formula, space group, method, result
Cs2Pt3S4, Fmmm, r²SCAN+rVV10, stiffness coefficient c44 12.6 GPa; stiffness coefficient c55 7.2 GPa; stiffness coefficient c66 14.4 GPa
Ni4Mo4O19, #1, r²SCAN+U, stiffness coefficient c44 27.0 GPa; stiffness coefficient c55 13.8 GPa; stiffness coefficient c66 21.6 GPa; stiffness coefficient c14 0.6 GPa; stiffness coefficient c15 0.8 GPa; stiffness coefficient c16 -0.7 GPa
calcium manganese sulfide (CaMn8S16), #164, r²SCAN+rVV10, stiffness coefficient c11 130 GPa; stiffness coefficient c12 33.0 GPa; stiffness coefficient c13 20.8 GPa; stiffness coefficient c33 49.3 GPa; stiffness coefficient c44 16.4 GPa; stiffness coefficient c14 -1.0 GPa
ordered Zr0.5Ti0.5As, #164, r2SCAN meta-GGA, stiffness coefficient c11 190 GPa; stiffness coefficient c12 82.5 GPa; stiffness coefficient c13 92.6 GPa; stiffness coefficient c33 217 GPa; stiffness coefficient c44 115 GPa; stiffness coefficient c14 -5.8 GPa